Computed values

tetragonal Ta4Zn11 (space group #139), spin-unpolarized; r²SCAN; density 10.33 g/cm³; cohesive energy 3.15 eV/atom; states at Fermi level 0.494 per eV per atom
tetragonal AgZn2GaSe4 (space group #121); r²SCAN+rVV10; density 5.53 g/cm³; energy above competing phases 9 meV/atom; cohesive energy 3.21 eV/atom
TiMo4B15 (space group R3m); GGA-PBE; density 5.88 g/cm³; energy above competing phases 95 meV/atom; cohesive energy 6.55 eV/atom; states at Fermi level 0.23 per eV per atom
monoclinic K3NaMo2O8 (space group #15); r²SCAN; density 3.22 g/cm³; energy above competing phases 1 meV/atom; cohesive energy 4.96 eV/atom
trigonal BeSc2S4 (space group #164); r²SCAN; density 2.80 g/cm³; energy above competing phases 104 meV/atom; cohesive energy 5.20 eV/atom
triclinic NiIrH6 (space group #2); r²SCAN; density 7.92 g/cm³; energy above competing phases 168 meV/atom; cohesive energy 3.06 eV/atom; states at Fermi level 0.16 per eV per atom
MnVO4 (space group I41md); r²SCAN+rVV10; density 4.97 g/cm³; energy above competing phases 3 meV/atom; cohesive energy 5.69 eV/atom; states at Fermi level 0.01 per eV per atom
orthorhombic K2Mn4SnTe3 (space group #38); r²SCAN; density 4.48 g/cm³; energy above competing phases 91 meV/atom; cohesive energy 3.08 eV/atom
trigonal NaNbCl6 (space group #149); r²SCAN+rVV10; density 2.54 g/cm³; energy above competing phases 23 meV/atom; cohesive energy 3.68 eV/atom
monoclinic Ba2AuO2I (space group #12); r²SCAN+rVV10; density 5.86 g/cm³; cohesive energy 4.63 eV/atom
trigonal CoF2 (space group #154); r²SCAN+U; density 3.97 g/cm³; energy above competing phases 215 meV/atom; vs measured: CoF2 (P42/mnm): density = 4.46 g/cm³ (298 K)
monoclinic Cd3Cr2O6 (space group #12); r²SCAN+U; density 6.55 g/cm³; energy above competing phases 85 meV/atom
orthorhombic LaAcTi2O6 (space group #44); r²SCAN; density 7.32 g/cm³; energy above competing phases 10 meV/atom; cohesive energy 6.89 eV/atom; states at Fermi level 0.34 per eV per atom
Sb3AsO6 (space group R-3m); GGA-PBE; density 4.54 g/cm³; energy above competing phases 10 meV/atom; cohesive energy 4.24 eV/atom
trigonal HfMo2O8 (space group #164); r²SCAN; density 4.54 g/cm³; energy above competing phases -9 meV/atom; cohesive energy 6.22 eV/atom
monoclinic Ba4Fe3TiO12 (space group #8); r²SCAN; density 6.03 g/cm³; energy above competing phases 10 meV/atom
Rb6C36ClF5 (space group Pm); r²SCAN+rVV10; density 2.97 g/cm³; energy above competing phases 27 meV/atom; cohesive energy 6.68 eV/atom
Pt3CuB (space group Pm-3m); r²SCAN; density 15.66 g/cm³; energy above competing phases 185 meV/atom; cohesive energy 5.49 eV/atom; states at Fermi level 0.09 per eV per atom
orthorhombic Ba2FeTiO6 (space group #47); r²SCAN+U; density 6.22 g/cm³; energy above competing phases 40 meV/atom; states at Fermi level 0.06 per eV per atom
monoclinic Fe2V4O13 (space group #14); r²SCAN+U; density 3.10 g/cm³; energy above competing phases -16 meV/atom; vs measured: Fe2V4O13 (phase not stated): density = 3.12 g/cm³ (crystalline phase)
triclinic Hg2Ge2B4O11 (space group #1); GGA-PBE; density 2.76 g/cm³; cohesive energy 5.33 eV/atom
LuAg2Zn (space group Fm-3m); r²SCAN; density 10.16 g/cm³; cohesive energy 3.09 eV/atom; states at Fermi level 0.51 per eV per atom
rhombohedral CsTa(BO3)2 (space group #166); r²SCAN; density 5.01 g/cm³; energy above competing phases 19 meV/atom; cohesive energy 6.58 eV/atom
rhombohedral CdSnS2 (space group #160); GGA-PBEsol; density 4.337 g/cm³; mean distance to the nearest neighbour 2.573 Å; lattice constant a 4.077 Å; lattice constant c 23.56 Å; mean distance from the Sn site to its 4 nearest neighbours 2.804 Å